{"compound": "hexagonal Ce2O3", "method": "B3LYP", "spin moment of Ce [μB]": 0.93}
{"compound": "AlCe3", "space_group": "P63/mmc", "method": "DFT (PBE)", "spin moment of Ce [μB]": 0.38}